r2SCAN gives In2W2Mo3O10 [P-1] a G-modulus of 34 GPa and a modulus of elasticity of 87 GPa.